We ran DFT (r2SCAN) on the Ti-Pt-In compound TiPt6In (P4/mmm) and found that its magnitude of e²qQ/h at the In site is 52.3 MHz and its highest In NQR frequency is 8.71 MHz. We ran r2SCAN+U+rVV10 on SrMn3Br8 (R-3m) and found that its magnitude of e²qQ/h at the Mn site is 11.2 MHz and its highest Mn NQR frequency is 3.04 MHz. When La2Mg4NiRu (Amm2) is calculated with DFT (r2SCAN), the magnitude of e²qQ/h at the Ru site is 149 MHz and the highest Ru NQR frequency is 44.3 MHz. When Fe2LaAsN (Cmcm) is calculated with DFT (r2SCAN), the magnitude of e²qQ/h at the N site is 0.287 MHz and the highest N NQR frequency is 0.253 MHz. We ran DFT (r2SCAN) on the La-Pd-Ga-Al compound LaPd4GaAl2 (R-3m) and found that its magnitude of e²qQ/h at the Ga site is 4.29 MHz, its highest Ga NQR frequency is 2.14 MHz, its electric field gradient Vzz at Al is 1.82 ×10²¹ V/m², its EFG asymmetry parameter η at the Al site is 0.00, its magnitude of e²qQ/h at the Al site is 6.46 MHz and its highest Al NQR frequency is 1.94 MHz. We ran DFT (r2SCAN) on the Ti-Ni-Rh-Sn compound TiNiRhSn (I-4m2) and found that its magnitude of e²qQ/h at the Ni site is 16.5 MHz, its highest Ni NQR frequency is 8.26 MHz, its electric field gradient Vzz at Rh is -3.34 ×10²¹ V/m², its EFG asymmetry parameter η at the Rh site is 0.00, its electric field gradient Vzz at Sn is 7.44 ×10²¹ V/m² and its EFG asymmetry parameter η at the Sn site is 0.00. When the Mn-Pd-Ag compound MnPd2Ag (I4/mmm) is calculated with DFT (r2SCAN), the magnitude of e²qQ/h at the Pd site is 78.9 MHz, the highest Pd NQR frequency is 23.7 MHz, the electric field gradient Vzz at Ag is -3.86 ×10²¹ V/m² and the EFG asymmetry parameter η at the Ag site is 0.00. We ran DFT (r2SCAN) on Ca2Pd4Sb3As (P-4m2) and found that its magnitude of e²qQ/h at the As site is 79.3 MHz and its highest As NQR frequency is 39.6 MHz.